Calculated properties

Within r²SCAN+SOC, holes in Ba2Bi2O2S3 in C2/m is found to have a (PF/τ)_max (300 K, abs(S) ≥ 100 μV/K) of 10 ×10¹⁰ W/(m K² s).

Within r²SCAN+rVV10, SrSn₃S₄ in Pm, No. 6 is found to have an enthalpy of formation of -1.0 eV/atom.